Crystal, Space group, Theory, Result
Ba2 Pd2 Zn15, R-3m, r²SCAN, unscreened Drude ħω_p 3.73 eV; smallest eigenvalue of the unscreened plasma frequency tensor 3.05 eV; energy of the lowest plasmon mode 11.63 eV; plasmonic quality factor −ε1/ε2 at 633 nm 0.57; opaque-surface solar absorptance α_sol 28 %; fraction of daylight transmitted by a 10-nm-thick film 21 %
Al2 Cu2 Nb1 Ta1, Amm2, r²SCAN, minimum Cu–Cu interatomic distance 2.38 Å; nearest-neighbour bond length d(Cu–Al) 2.42 Å; nearest-neighbour bond length d(Ta–Cu) 2.85 Å; nearest-neighbour bond length d(Nb–Al) 2.87 Å